CoIn2GeO6 (R3)
functional: r²SCAN+U
root-mean-square displacement of Co along one axis at 0 K: 0.040 Å
root-mean-square displacement of In along one axis at 0 K: 0.033 Å
root-mean-square displacement of Ge along one axis at 0 K: 0.033 Å
root-mean-square displacement of O along one axis at 0 K: 0.052 Å

MnPd7 (Fm-3m)
functional: r2SCAN
root-mean-square displacement of Mn along one axis at 0 K: 0.045 Å
root-mean-square displacement of Pd along one axis at 0 K: 0.036 Å

luzonite Ga3AlAs4 (P-43m)
functional: r2SCAN
root-mean-square displacement of Ga along one axis at 0 K: 0.043 Å
root-mean-square displacement of Al along one axis at 0 K: 0.051 Å
root-mean-square displacement of As along one axis at 0 K: 0.040 Å

KNdSiS4 (P2_1)
functional: r²SCAN+rVV10
root-mean-square displacement of K along one axis at 0 K: 0.069 Å
root-mean-square displacement of Nd along one axis at 0 K: 0.039 Å
root-mean-square displacement of Si along one axis at 0 K: 0.049 Å
root-mean-square displacement of S along one axis at 0 K: 0.056 Å

α-zirconium oxide phosphate
functional: r2SCAN
root-mean-square displacement of Zr along one axis at 0 K: 0.033 Å
root-mean-square displacement of P along one axis at 0 K: 0.039 Å
root-mean-square displacement of O along one axis at 0 K: 0.059 Å

Ca2MnTiO6 (P2_1/c)
functional: r²SCAN+U
root-mean-square displacement of Ca along one axis at 0 K: 0.048 Å
root-mean-square displacement of Mn along one axis at 0 K: 0.033 Å
root-mean-square displacement of Ti along one axis at 0 K: 0.038 Å
root-mean-square displacement of O along one axis at 0 K: 0.055 Å

Rb2NaPaTe4 (P2/m)
functional: r²SCAN+rVV10
root-mean-square displacement of Rb along one axis at 0 K: 0.056 Å
root-mean-square displacement of Na along one axis at 0 K: 0.078 Å
root-mean-square displacement of Pa along one axis at 0 K: 0.033 Å
root-mean-square displacement of Te along one axis at 0 K: 0.043 Å

RbTbZnTe3 (Cmcm)
functional: r²SCAN+rVV10
root-mean-square displacement of Rb along one axis at 0 K: 0.057 Å
root-mean-square displacement of Tb along one axis at 0 K: 0.039 Å
root-mean-square displacement of Zn along one axis at 0 K: 0.052 Å
root-mean-square displacement of Te along one axis at 0 K: 0.041 Å

Ca7IrN6 (Ibam)
functional: r2SCAN
root-mean-square displacement of Ca along one axis at 0 K: 0.048 Å
root-mean-square displacement of Ir along one axis at 0 K: 0.029 Å
root-mean-square displacement of N along one axis at 0 K: 0.060 Å

Mg2In2Te5 (P-3m1)
functional: r²SCAN+rVV10
root-mean-square displacement of Mg along one axis at 0 K: 0.069 Å
root-mean-square displacement of In along one axis at 0 K: 0.045 Å
root-mean-square displacement of Te along one axis at 0 K: 0.044 Å

La5Sn3 (P63/mcm)
functional: r2SCAN
root-mean-square displacement of La along one axis at 0 K: 0.042 Å
root-mean-square displacement of Sn along one axis at 0 K: 0.041 Å

BaSr3Si2 (Pmc2_1)
functional: r2SCAN
root-mean-square displacement of Ba along one axis at 0 K: 0.045 Å
root-mean-square displacement of Sr along one axis at 0 K: 0.049 Å
root-mean-square displacement of Si along one axis at 0 K: 0.061 Å

In2Ti2O7 (C2/m)
functional: r2SCAN
root-mean-square displacement of In along one axis at 0 K: 0.034 Å
root-mean-square displacement of Ti along one axis at 0 K: 0.038 Å
root-mean-square displacement of O along one axis at 0 K: 0.061 Å

Bi4Te3S3 (R3m)
functional: r²SCAN+rVV10
root-mean-square displacement of Bi along one axis at 0 K: 0.038 Å
root-mean-square displacement of Te along one axis at 0 K: 0.040 Å
root-mean-square displacement of S along one axis at 0 K: 0.058 Å

Sb2(PO4)3 (R-3)
functional: r2SCAN
root-mean-square displacement of Sb along one axis at 0 K: 0.033 Å
root-mean-square displacement of P along one axis at 0 K: 0.041 Å
root-mean-square displacement of O along one axis at 0 K: 0.063 Å

aluminum tantalate (AlTaO4) (C2/m)
functional: r2SCAN
root-mean-square displacement of Al along one axis at 0 K: 0.042 Å
root-mean-square displacement of Ta along one axis at 0 K: 0.025 Å
root-mean-square displacement of O along one axis at 0 K: 0.053 Å